{"compound": "wurtzite MgTe", "space_group": "P63mc", "method": "B3LYP", "volume of the unit cell (Z = 2) [Å³]": 139.2}
{"compound": "monoclinic PrPmO2(O2)", "space_group": "Cm, No. 8", "method": "DFT (r2SCAN)", "unit cell volume (12 atoms) [Å³]": 175.4}
{"compound": "orthorhombic PrPt", "space_group": "Pnma, No. 62", "method": "RPBE", "volume of the conventional unit cell (8 atoms) [Å³]": 205.0}
{"compound": "BaPm2PdO5", "space_group": "P4/mbm", "method": "DFT (r2SCAN)", "unit-cell volume [Å³]": 266.0, "number of formula units Z": 2}
{"compound": "Ru3Al2Si", "space_group": "Cmmm", "method": "DFT (r2SCAN)", "volume of the unit cell [Å³]": 154.6, "number of atoms in the cell": 12}
{"compound": "Heusler TiCu2Al", "method": "DFT (r2SCAN)", "volume of the conventional unit cell [Å³]": 214.9, "number of atoms in the cell": 16}
{"compound": "trigonal Fr2HfH6", "space_group": "P-3m1, No. 164", "method": "SCAN", "volume of the conventional unit cell [Å³]": 184.7, "number of atoms in the cell": 9}
{"compound": "monoclinic Ca2HfZrN4", "space_group": "P2/m, No. 10", "method": "PET-OMat-S (machine-learned potential)", "volume of the conventional unit cell [Å³]": 106.3, "number of formula units Z": 1}
{"compound": "B1 CdO", "method": "r2SCAN+D3(BJ)", "cell volume V [Å³]": 104.2, "number of formula units Z": 4, "volume per atom [Å³]": 13.02}
{"compound": "rhombohedral Pb3HgSTe3", "space_group": "R3m, No. 160", "method": "DFT-PBEsol", "cell volume V (hexagonal axes) [Å³]": 712.8, "number of atoms in the cell": 24}
{"compound": "cubic GaP", "method": "DFT (r2SCAN)", "volume of the unit cell [Å³]": 162.0, "number of formula units Z": 4}
{"compound": "monoclinic ThCN", "space_group": "C2/m, No. 12", "method": "DFT (r2SCAN)", "cell volume [Å³]": 203.5, "number of atoms in the cell": 12, "volume per atom [Å³]": 16.96}